DFT results

At the r2SCAN level, Th3N4 (thorium(IV) nitride) (R-3m) shows an ε(0) of 51.